HSE06 run on tetragonal MgTiN₂ [No. 141] finished: unit cell volume = 153.4 Å³, number of formula units Z = 4, volume per atom = 9.589 Å³